DFT results

Q: What does r2SCAN meta-GGA give for calcium tin oxide in #161?
A: The density is 5.43 g/cm³, the energy above competing phases is 27 meV/atom and the cohesive energy is 5.25 eV/atom.
When CaSnO3 (perovskite type, Pnma) is measured, the density is 5.572 g/cm³ (X-ray cell volume).